Computed values

With r2SCAN, we obtain for the (100) surface of RbBiMo2O8 [P21/c] a surface energy of 0.30 J/m2. With r2SCAN, we obtain for Ca2Mg2Zn15 [R-3m] a field gradient Vzz (Ca) of 0.33 ×10²¹ V/m², a field gradient's asymmetry (Ca) of 0.00, a quadrupole coupling size (Ca) of 0.324 MHz, a highest NQR line (Ca) of 0.069 MHz, a field gradient Vzz (Mg) of 0.65 ×10²¹ V/m² and a field gradient's asymmetry (Mg) of 0.00. With r2SCAN, we obtain for La4In3Sn [I4/mmm] a volume of 30.9 Å³/atom. With r2SCAN, we obtain for CdPdEu [No. 62] a magnetisation of 1.18 T and a spin polarisation at Fermi level of 38 %. With r²SCAN+rVV10, we obtain for Bi₆GaCa₅ [No. 12] a nearest neighbours (Ca–Bi) of 3.24 Å and a nearest neighbours (Ca–Ga) of 3.38 Å. Calculations on Ag₂BaSiO₄ [No. 121] with r2SCAN yield an energy above hull of 65 meV/atom, a cohesive energy of 4.99 eV/atom and a density of 6.29 g/cm³. Calculations on GaIr₂TiCa [No. 119] with r2SCAN yield a volume of 18.6 Å³/atom. With r²SCAN+rVV10, we obtain for AlCsTe₂ [No. 15] a formation energy of -1.01 eV/atom. With r2SCAN, we obtain for Pt₃Co [No. 166] (remark: metallic, and in good metals electrons carry most of the heat) a bulk over shear modulus of 2.82, a longitudinal sound speed of 4.45 km/s, a transverse sound speed of 2.18 km/s, a mean sound speed of 2.45 km/s, a Debye temperature of 300 K and a minimum lattice thermal conductivity of 0.83 W/(m K). With LDA, we obtain for a single tungsten impurity atom in WZr₇B₁₆ [No. 191] a heat of solution of the dopant of -0.63 eV, a heat of solution of the dopant at saturation of 0.54 eV and a change of volume by one atom of the dopant of -5.5 Å³. Calculations on electrons in MgTa2N4 [Cmcm] with HSE06+SOC yield a Seebeck coefficient at 900 K (doping 1e+18 per cm³) of -618 μV/K, a Seebeck coefficient at 900 K (doping 1e+19 per cm³) of -421 μV/K, a Seebeck coefficient at 900 K (doping 1e+20 per cm³) of -230 μV/K and a Seebeck coefficient at 900 K (doping 1e+21 per cm³) of -82 μV/K. Calculations on Hf3ScP4 [P3m1] with PBEsol yield a bulk modulus of 140 GPa. Calculations on IrY₂Sb [No. 38] with r2SCAN yield a states at the Fermi level of 0.34 per eV per atom. With r²SCAN+rVV10, we obtain for ZrRu(100) on top of BaHBr(001) (remark: this method failed a lab check: work of separation) a work of separation of 0.987 J/m². Calculations on C₁₂H₁₁CuIN₃S₂ [No. 2] with HSE06 yield a theoretical least direct gap of 2.78 eV, a theoretical band gap with spin-orbit coupling of 2.71 eV and a theoretical least direct gap with spin-orbit coupling of 2.73 eV. With r2SCAN, we obtain for V₂TiBi₆O₁₆ [No. 5] (remark: signs depend on the cell's orientation) a second-harmonic coefficient (d22) of -4.00 pm/V, a second-harmonic coefficient (d16) of -1.88 pm/V, a second-harmonic coefficient (d23) of -0.68 pm/V and a second-harmonic coefficient (d14) of 0.16 pm/V. Calculations on conduction-band electrons in TaS₃ [No. 11] with HSE06+SOC yield a highest power factor over relaxation time (300 K) of 3.9 ×10¹⁰ W/(m K² s), a highest power factor over relaxation time (600 K) of 10 ×10¹⁰ W/(m K² s) and a highest power factor over relaxation time (900 K) of 15 ×10¹⁰ W/(m K² s). With r2SCAN, we obtain for Sn₂AlPd₆ [No. 189] a colour CIELAB (L*) of 80, a colour CIELAB (a*) of -4, a colour CIELAB (b*) of 2 and a colour CIELAB (C*) of 5. With r2SCAN, we obtain for YSc4Si4 [P212121] a magnetisation of 0.082 T and a spin polarisation at Fermi level of 29 %. Calculations on TiWS4 [P312] with r²SCAN+rVV10 yield a net magnetic moment of 0.00 μB/atom. Calculations on Rh₂CrMo [No. 139] with r2SCAN yield a shear modulus of 122 GPa, a Young's modulus of 310 GPa, a Poisson ratio of 0.27, a density of 10.5 g/cm³, a hydrostatic bulk modulus of 227 GPa and a universal anisotropy index of 0.89. With DD-r²SCANH, we obtain for Ba₂HFBr₂ [No. 115] a theoretical band gap of 6.20 eV. With r²SCAN+rVV10, we obtain for C₁₀H₁₂N₄O [No. 13] an energy above hull of 220 meV/atom, a cohesive energy of 4.80 eV/atom and a density of 1.40 g/cm³. Calculations on Nb₅SrSe₈ [No. 12] with r2SCAN yield a net magnetic moment of 0.00 μB/atom.